First-principles data

[r²SCAN+rVV10] glassy HfAlOxNy (Hf:Al = 74:26, O:N = 66:34) (remark: a learned potential made the glass): ρ = 8.598 g cm⁻³, E = 163.035 GPa, average cation coordination number = 5.608, average bond length = 2.071 Å, energy of formation ΔEf = -2.886 eV per atom
[DFT-r2SCAN] Bi₂CoZr₄ (I4/mcm): unscreened intraband plasma energy = 1.89 eV, smallest principal Drude plasma energy ħω_p = 1.44 eV, lowest-energy plasmon = 16.78 eV, fraction of incident sunlight absorbed by an opaque specimen = 48 %, visible light transmission (VLT) through a 10 nm film = 23 %, width of the photon-energy range with hyperbolic dispersion = 0.00 eV